{"compound": "Sn3Rh2NiScLa2", "space_group": "No. 38", "method": "r2SCAN meta-GGA", "resistivity times mean free path along worst axis [×10⁻¹⁶ Ω m²]": 28.9}